Simulation summary

formula  space group  method  remark  result
LiB2C2  #166  optB88-vdW  -  net magnetic moment 0.00 μB per formula unit
IrV2O7  #15  HSE06+D3  -  total magnetic moment 1.0 μB/formula unit
Ti2ZnO  #63  r2SCAN  the magnetic order is undecided  total spin moment 0.00 μB per formula unit
BaLa2In2O7  P42/mnm  r2SCAN  -  total magnetic moment 0.00 μB per formula unit
Fe2CoPt6Ni3  #12  HSE06  another spin order may be lower  magnetic moment 15.20 μB/formula unit
Sc2WN4  #74  r2SCAN+rVV10  -  net magnetic moment 0.00 μB per formula unit
CdAl2Br8  Pc  r2SCAN+rVV10  -  total spin moment per formula unit 0.00 μB
Ca3MgV2O9  #165  r2SCAN  -  magnetic moment 0.00 μB/formula unit
MnCoSi  P-62m  HSE06  -  total moment μ_tot 4.18 μB per formula unit
Pb2Ti3O8  #12  r2SCAN+rVV10  -  total magnetic moment per formula unit 0.00 μB
YMo2Si2C  #123  r2SCAN  -  total magnetic moment 0.00 μB/formula unit
Mn3AuN  P-4m2  MS1  -  total moment μ_tot 0.00 μB per formula unit
L21 Pd2MnSn  -  vdW-DF3-opt2  -  total magnetic moment per formula unit 4.1 μB
FeIn  #65  optB88-vdW  another spin order may be lower  magnetic moment 1.96 μB/formula unit
Ca3MgTi2O8  P21/c  r2SCAN  -  total spin moment per formula unit 0.00 μB
Mg2In4SeS7  #2  r2SCAN+rVV10  -  total spin moment 0.00 μB/formula unit
ScTiAg4  P4/mmm  SOGGA  other calculations of this phase find no net moment  total spin moment per formula unit 0.53 μB
AgCo2BO4  I-42m  PBEsol  not the ground state  magnetic moment 6.00 μB per formula unit
Ta2CrS6  #12  HSEsol  -  total magnetic moment per formula unit 2.78 μ_B
InGa3Se5  #5  r2SCAN+rVV10  -  total magnetic moment 0.00 μB per formula unit
MnMo6Te6  C2/m  r2SCAN+rVV10  -  total magnetic moment per formula unit 4.83 μ_B
Na4LiMg2AlF12  #4  r2SCAN  -  total moment μ_tot 0.00 μB per formula unit
BaPtSn  #198  r2SCAN  -  magnetic moment 0.00 μB per formula unit
MoCd4  #229  HISS  another spin order may be lower  total magnetic moment 4.0 μB/formula unit
NaAlSeS  #46  r2SCAN+rVV10  -  total magnetic moment per formula unit 0.00 μB
BaMgMoO5  #194  r2SCAN  -  total magnetic moment 0.00 μB/formula unit
SrCoNi3O8  R-3m  r2SCAN  another spin order may be lower  magnetic moment 1.00 μB/formula unit
KEuGeS4  #4  vdW-DF3-opt2  -  net magnetic moment 6.13 μB/formula unit
InMoO3  #2  r2SCAN+U  -  total moment μ_tot 0.00 μB per formula unit
Li4CrSbPo2O12  #1  r2SCAN  -  net moment 0.00 μB/formula unit
USbS  I4/mmm  N12  other calculations of this phase find no net moment  total spin moment 2.68 μB/formula unit
V2Se3S  P-6m2  r2SCAN+rVV10  the magnetic order is undecided  magnetic moment per formula unit 0.02 μB